First-principles data

Cu₃Ag in C2/m
functional: r2SCAN meta-GGA
shear modulus: 38.2 GPa
modulus of elasticity in tension: 105 GPa
Poisson's coefficient ν: 0.37
ρ: 9.56 g/cc
hydrostatic bulk modulus: 139 GPa
universal anisotropy index (5G_V/GR + KV/KR − 6): 5.4

Hf₃Zr₃GeSi₂ in P6̄2m
functional: mBEEF
remark: doubtful
N(E) within ~0.2 eV of EF: 0.539 states/eV per atom

Sc3P2 in Pnma
functional: r2SCAN meta-GGA
unscreened Drude ħω_p: 1.90 eV
lowest principal unscreened plasma frequency: 1.36 eV
first (lowest) plasmon energy: 17.04 eV
solar absorptance of an opaque sample: 57 %
fraction of daylight transmitted by a 10-nm-thick film: 51 %
spectral extent of optical hyperbolicity: 0.00 eV

Mg₂In₃Bi₄ in C2/m
functional: r2SCAN+rVV10
unscreened Drude ħω_p: 4.56 eV
lowest principal unscreened plasma frequency: 2.90 eV
first (lowest) plasmon energy: 11.47 eV
plasmonic FOM (−Re ε/Im ε) at 633 nm: 0.37
solar absorptance of an opaque sample: 30 %
fraction of daylight transmitted by a 10-nm-thick film: 12 %

Zn₃Al₂Se₆ in R3, conduction electrons
functional: HSE06 + SOC
thermopower at 600 K for a doping level of 1e+18 cm⁻³: -362 μV/K
thermopower at 600 K for a doping level of 1e+19 cm⁻³: -176 μV/K
thermopower at 600 K for a doping level of 1e+20 cm⁻³: -56 μV/K

(100) HoPd₂Sn surface in Fm3̄m, HoSn-terminated, with 2 Pd beneath
functional: r2SCAN meta-GGA
work function Φ: 3.41 eV

Sm₅Pt₂Te₂ in Cmcm
functional: r2SCAN meta-GGA
shear modulus: 26 GPa
modulus of elasticity in tension: 69 GPa

MnScGaS₄ in Pnma
functional: r2SCAN meta-GGA
one-dimensional r.m.s. amplitude of vibration of manganese atoms at 0 K: 0.053 Å
one-dimensional r.m.s. amplitude of vibration of scandium atoms at 0 K: 0.048 Å
one-dimensional r.m.s. amplitude of vibration of gallium atoms at 0 K: 0.044 Å
one-dimensional r.m.s. amplitude of vibration of sulfur atoms at 0 K: 0.052 Å